With r2SCAN+rVV10, we obtain for amorphous (La2O3)0.374(HfO2)0.473(Al2O3)0.153 (remark: a learned potential made the glass) a mass density (ρ) of 6.723 g cm⁻³, a Young modulus of 97.464 GPa, an average coordination number of the cations of 6.150, an avg. bond length of 2.280 Å and a per-atom formation energy of -3.657 eV atom⁻¹.
With r2SCAN, we obtain for monoclinic Tb(SO4)(OH) [No. 14] (remark: 4f levels left out) a theoretical Eg (direct) of 6.33 eV.
Calculations on monoclinic Ba3Au4Ge2 [No. 12] with r2SCAN yield an imaginary dielectric function ε2 (interband only) at 0.5 eV of 60, an imaginary dielectric function ε2 (interband only) at 0.75 eV of 55, an imaginary dielectric function ε2 (interband only) at 1 eV of 27, an imaginary dielectric function ε2 (interband only) at 1.25 eV of 15, an imaginary dielectric function ε2 (interband only) at 1.5 eV of 16 and an imaginary dielectric function ε2 (interband only) at 2 eV of 15.
Calculations on Sn4P3 [R-3m] with r2SCAN yield a √⟨u²⟩ per Cartesian component for Sn at 298 K of 0.099 Å and a √⟨u²⟩ per Cartesian component for P at 298 K of 0.092 Å.
With PBEsol, we obtain for monoclinic FeMn2Ni [No. 10] (remark: doubtful) an average volume per atom of 10.6 A^3/atom.
With r2SCAN, we obtain for InGaAl2N4 [C2/m] (at 2.5 GPa) a theoretical band gap of 2.75 eV.
With r2SCAN, we obtain for trigonal Ba3MgTe2O9 [No. 164] an average volume per atom of 14.3 A^3/atom.
With r2SCAN+rVV10 with HSE06 band edges, we obtain for P63/mmc Sr(10-10) on I4/mmm Ba2ZrO4(001) (remark: this method failed a lab check: a barrier's change between two metals on one substrate) a Schottky barrier Φn of 0.52 eV and a Schottky barrier Φp of 4.09 eV.
Calculations on Ag2MnSnTe4 [I-42m] with r2SCAN+rVV10 yield a linear pressure coefficient of Eg of 20.8 meV/GPa, a theoretical volumetric deformation potential of the energy gap of -0.91 eV, a theoretical V(∂Eg^dir/∂V) of -0.91 eV, a d ln μ/d ln V of the magnetic moment μ of 0.13 and a hydrostatic bulk modulus of 43.9 GPa.
Calculations on monoclinic CoNi4Al5(110) [No. 12] (7.6 Å slab) with PBEsol yield a specific surface energy of 2.13 J m⁻².
With r2SCAN, we obtain for rhombohedral Sc2CrHfS6 [No. 146] an EFG Vzz (Cr) of -5.80 ×10²¹ V/m², an EFG asymmetry parameter η at the Cr site of 0.06, a magnitude of e²qQ/h at the Cr site of 21.0 MHz, a highest nuclear quadrupole resonance frequency of chromium of 10.5 MHz, an EFG Vzz (Hf) of -8.44 ×10²¹ V/m² and an EFG asymmetry parameter η at the Hf site of 0.28.
Calculations on orthorhombic CdGaNO(010) [No. 29] (13.8 Å slab) with PBEsol yield a CBM depth below vacuum of 4.38 eV.
With r2SCAN+U, we obtain for monoclinic NiNbO4 [No. 12] an on-site magnetic moment m_Ni of 1.12 μB.
With r2SCAN+rVV10, we obtain for tetragonal Ta2WAu2(110) [No. 139] a workfunction of 4.98 eV.
With r2SCAN, we obtain for monoclinic WMn2P12 [No. 15] a number of electrons in occupied 5d states per W atom of 5.2, an occupied W 5d band centre relative to the VBM of -2.83 eV, a number of electrons in occupied 3d states per Mn atom of 6.2, an occupied Mn 3d band centre relative to the VBM of -1.81 eV, a number of electrons in occupied 3p states per P atom of 3.4 and an occupied P 3p band centre relative to the VBM of -4.86 eV.
Calculations on cubic NdMn3V4O12 [No. 204] with r2SCAN (remark: 4f moments left out) yield a magnetic moment per atom of 1.00 μ_B/atom.
Calculations on a Sn-on-Si substitution (Sn(Si)) in CrB-type zirconium monosilicide (on 1 of 12 sublattice sites) with PBEsol yield a DOS near EF (about ±0.4 eV) of 0.351 states/eV per atom.
With MACE-MPA-0+D3(BJ) (machine-learned potential), we obtain for rhombohedral Pb3Mg2S4Se [No. 160] an average volume per atom of 22.9 A^3/atom.
Calculations on tetragonal Ca4MgPdSi2 [No. 140] with PBEsol yield a calculated density of 3.15 g cm⁻³, an E_compound − E_competing phases of 41 meV/atom and a density of states at the Fermi level of 0.19 per eV per atom.
With r2SCAN, we obtain for orthorhombic Cd2SSe [No. 31] (remark: without LO-TO splitting) a highest optical phonon frequency at Γ of 275 1/cm.
Calculations on rhombohedral RhRu3Te8 [No. 148] with r2SCAN yield a theoretical band gap of 0.00 eV.
With r2SCAN+rVV10 with HSE06 band edges, we obtain for HfS2 on In2Se3-oct (remark: this method failed a lab check: barrier for holes) a valence band discontinuity ΔEv (positive if higher in In2Se3-oct) of -0.037 eV.
With r2SCAN+U, we obtain for orthorhombic Ca2AlCrO5 [No. 46] (temperature: 300 K) a frequency below which phonons contribute 50% of κL of 83 1/cm and a frequency below which phonons contribute 90% of κL of 358 1/cm.
Calculations on TiMo2C2 [C2/c] with r2SCAN yield an elastic stiffness constant C46 of 29.1 GPa.
With PBEsol+D3(BJ), we obtain for Na2TlPO4 [I-42m] a theoretical band gap of 3.42 eV.
Calculations on orthorhombic SrCaV2O6 [No. 26] with r2SCAN+U yield a DOS effective mass md* of the conduction band of 1.2 m0, an effective density of states in the conduction band at 300 K of 3.3e+19 cm⁻³, a separation between the lowest conduction band and the next one of the same spin of 0.61 eV, an effective mass of a hole (m*h) of 4.5 m0, a hole density-of-states effective mass of 10 m0 and a hole effective density of states (Nv) at 300 K of 8.4e+20 cm⁻³.
Calculations on tetragonal ScZrTi2P2 [No. 107] with PET-MAD-S 1.6 (machine-learned potential) yield an average volume per atom of 16.4 A^3/atom.
With phonons at Γ and the response to a field (r2SCAN), we obtain for trigonal Mg5ZnSb2As2 [No. 156] (temperature: 300, bands: hse06, carriers: electrons, doping: 19) an ε_static as supplied to AMSET of 26.9 and a polar phonon effective energy ħω_eff of 27 meV.
Calculations on orthorhombic NiCu5Zn6 [No. 71] with r2SCAN yield an imaginary dielectric function ε2 (interband only) at 3 eV of 9.6 and an imaginary dielectric function ε2 (interband only) at 5 eV of 6.8.
Calculations on monoclinic FeInVF6 [No. 5] with r2SCAN+U yield an EFG Vzz (V) of -7.57 ×10²¹ V/m², an EFG asymmetry parameter η at the V site of 0.02, a magnitude of e²qQ/h at the V site of 9.52 MHz and a highest nuclear quadrupole resonance frequency of vanadium of 2.04 MHz.
Calculations on free holes in cubic Cd3ZnO4 [No. 215] with r2SCAN+SOC (remark: The undoped crystal's own electrons and holes change the coefficient by 10 μV/K or more up to 10¹⁹ per cm³ at 300 K, up to 10²⁰ at 600 K and up to 10²⁰ at 900 K, and the second set's often at heavier doping and lower temperature too. Those values, of which some even have their sign reversed, hang on the gap, and on giving electrons and holes the same relaxation time. r2SCAN usually makes a gap too narrow. HSE06 gives these bands a gap of 1.21 eV) yield a thermopower S with 1e+18 carriers/cm³ at 600 K of -120 uV/K, a thermopower S with 1e+19 carriers/cm³ at 600 K of 0 uV/K, a thermopower S with 1e+20 carriers/cm³ at 600 K of 353 uV/K and a thermopower S with 1e+21 carriers/cm³ at 600 K of 195 uV/K.
Calculations on tetragonal K2LiSbS4 [No. 121] with r2SCAN+rVV10 yield a formation energy relative to the convex hull of 8 meV/atom, a cohesive energy of 3.37 eV atom⁻¹, a calculated density of 2.85 g cm⁻³ and a ΔHf (incl. SOC) of -1.044 eV atom⁻¹.